Simulation summary

compound & space group & system & theory & remark & result \\
\hline
GaZnCuMn & F-43m & - & r2SCAN & - & volume-specific absorption cross-section σ$_{abs}$/V of a small sphere in H₂O (400–700 nm) 19 μm²/μm³; volume-specific absorption cross-section σ$_{abs}$/V of a small sphere in H₂O (700–1350 nm) 7.7 μm²/μm³ \\
MnMgO$_3$ & Cmcm & same cell size and shape as MgVO$_3$ & HSE06 & - & calculated bandgap energy 2.6 eV \\
GaZnAgS$_3$ & Cm & - & r2SCAN+rVV10 & - & K$_0$ 75 GPa \\
In$_3$MgBa$_2$ & Fmmm & - & r2SCAN & - & d$_{NN}$(In–In) 2.96 Å; first-neighbor distance r(Mg–In) 2.98 Å; first-neighbor distance r(Ba–Mg) 3.71 Å \\
HgMg$_2$S$_3$ & Fdd2 & mercury-on-sulfur antisite defect, Wyckoff 16b, (x, y, z) = (0.01, 0.42, 0.88) & r2SCAN with HSE06 band edges & - & N$_{unpaired}$ (q = +2) 0.00; N$_{unpaired}$ (q = +1) 1; N$_{unpaired}$ (q = 0) 0.00; N$_{unpaired}$ (q = -2) 0.00 \\
Ba$_4$TeSe$_3$ & Pmmm & evaluated at temperature T = 300 K & r2SCAN+rVV10 & - & phonon frequency at which cumulative κ$_{lat}$ reaches 50% of the total 47 cm⁻¹; phonon frequency at which cumulative κ$_{lat}$ reaches 90% of the total 87 cm⁻¹ \\
trigonal lanthanum oxide (0001)/monolayer tungsten diselenide stack & - & - & r2SCAN+rVV10 & this method missed its lab check & total (electronic + ionic) out-of-plane dielectric constant of the film 25.1 \\
Al$_7$Ni$_4$Co$_3$ & P4mm & - & PBEsol+DMFT & - & largest local d moment surviving at long times in the paramagnet 0.231 μ_B; largest unscreened (instantaneous) d-shell local moment 1.320 μ_B \\
NbTa$_2$Te$_6$ & C2/m & - & r2SCAN+rVV10 & - & elastic modulus c$_{11}$ 49.2 GPa; elastic modulus c$_{12}$ 25.7 GPa; elastic modulus c$_{13}$ 22.9 GPa; elastic modulus c$_{22}$ 104 GPa; elastic modulus c$_{23}$ 21.3 GPa; elastic modulus c$_{33}$ 109 GPa \\
Pt2CoAl3 & P4/mmm & - & PBEsol & - & frequency of the lowest Γ-point optical mode (negative values denote imaginary frequencies) 52.39 cm⁻¹ \\
V$_{12}$O$_{29}$ & P-1 & - & r2SCAN+U & - & calculated bandgap energy 0.1 eV \\
Y2ZnSe4 & Fd-3m & Y vacancy & HSE06 & further charges may be stable & (+3/+1) CTL above the VBM 0.28 eV; (+3/+1) CTL below the CBM 0.78 eV; (+1/-3) CTL above the VBM 0.91 eV; (+1/-3) CTL below the CBM 0.15 eV \\
In$_5$FeZr & P4/mmm & - & r2SCAN & - & elastic modulus c$_{11}$ 133 GPa; elastic modulus c$_{12}$ 40.3 GPa; elastic modulus c$_{13}$ 61.6 GPa; elastic modulus c$_{33}$ 126 GPa; elastic modulus c$_{44}$ 36.1 GPa; elastic modulus c$_{66}$ 38.0 GPa \\
MoTiSeTe$_3$ & C2/m & nanosheet, 1-layer & HSE06 & - & calculated bandgap energy 0.0 eV \\
SnNpTlCl$_6$ & P-31c & - & r2SCAN+rVV10 & - & energy above the convex hull 92 meV/atom; cohesive energy 3.79 eV atom⁻¹; crystal density 4.32 g/cm^3; ΔH$_f$ (incl. SOC) -1.668 eV atom⁻¹ \\
zinc blende GeSi & - & arsenic dopant on a germanium site, growth conditions most conducive to defect formation & r2SCAN with HSE06 band edges & further charges may be stable & defect formation energy at mid-gap 0.62 eV \\
C$_{13}$H$_{10}$FNO & P2$_1$ & - & r2SCAN+rVV10 & - & electron effective mass for density of states calculations 6.2 m_0; effective conduction band density of states (300 K) 3.8e+20 per cm³; ΔE to next CB 0.00 eV; m$_h$ 3.0 m_0; valence band DOS mass 3.5 m_0; effective DOS N$_v$ (T = 300 K) 1.6e+20 per cm³ \\
WTa$_2$N$_3$ & P-62c & - & r2SCAN+SOC & - & formation energy per atom -0.9 eV atom⁻¹ \\
zinc blende CdTe & - & interstitial hydrogen diffusion, q = +1 & HSE06 & this method missed its lab check & migration energy barrier for 3D percolation 0.63 eV \\
Np$_2$LiK$_2$S$_6$ & C2/m & - & r2SCAN+rVV10 & - & average electron effective mass 4.10 m_0 \\
TaFeO$_4$ & Pnc2 & - & r2SCAN+SOC & - & orbital moment of Ta for a-axis magnetisation -0.002 μ_B; Ta orbital moment for magnetization along the b axis -0.004 μ_B \\
Al$_5$Ni$_4$Pt & P4/mmm & - & rSCAN & - & density of electronic states g(E) within roughly 0.2 eV on either side of the Fermi level 0.389 states/eV per atom \\
Ta$_2$LuYS$_8$ & P2/m & superlattice with 2/2 periodicity & BEEF-vdW & - & formation energy per atom -1.4 eV atom⁻¹ \\
SnZrBa$_2$O$_6$ & P4/mmm & - & HSE06 & - & volume 14 Å3/atom \\
Pd2Pt3Zn2 & C2/m & - & r2SCAN & - & hyperbolic window width 0.00 eV; mean interband ε″ (800–2500 nm) 59 \\
NbTiO$_4$ & I-4m2 & +2% strain along [001], no Poisson relaxation & r2SCAN & without LO-TO splitting & highest optical phonon frequency at Γ 616 cm⁻¹ \\
Ag$_2$BaO$_2$ & I4$_1$/amd & - & Hartree-Fock & - & volume 21 Å3/atom \\
ScY$_3$O$_6$ & Cmc2$_1$ & yttrium self-interstitial & r2SCAN with HSE06 band edges & further charges may be stable & N$_{unpaired}$ (q = +3) 0.00; N$_{unpaired}$ (q = +2) 1; N$_{unpaired}$ (q = +1) 0.00 \\
Au$_2$Pt$_5$Pd$_5$ & P-1 & - & r2SCAN & - & plasma frequency ω$_p$ 4.92 eV; Fermi velocity v$_F$ (rms) 3.21 ×10⁵ m/s; interconnect figure of merit ρλ 8.00 ×10⁻¹⁶ Ω m²; lowest free-carrier plasma energy 4.40 eV; largest principal plasma frequency 5.22 eV; ρλ product along the best axis 7.28 ×10⁻¹⁶ Ω m² \\
CuMgAs2O7 & P21/c & at 300 K & r2SCAN & - & third-order anharmonic force in classically sampled thermal configurations as a percent of the harmonic force 16; four-phonon scattering as a percentage of all scattering of heat-carrying phonons 23; coherence contribution to lattice thermal conductivity in percent 29 \\
Y2Pd3Si5 & Ibam & - & r2SCAN & - & first-neighbor distance r(Pd–Si) 2.37 Å; first-neighbor distance r(Y–Si) 3.02 Å \\
RhAgLiF$_6$ & P-31c & - & r2SCAN & - & magnetization 0.10 T; P(E$_F$) -100 % \\